tetragonal CdCuAgSiSe$_{4}$ in #82 / DFT (r2SCAN) / Fröhlich coupling constant α$_{h}$ 0.68 / Frohlich parameter (electron) 0.28
chalcopyrite GaInP$_{2}$ in #122 / DFT (r2SCAN) / Fröhlich coupling constant α$_{h}$ 0.28 / Frohlich parameter (electron) 0.13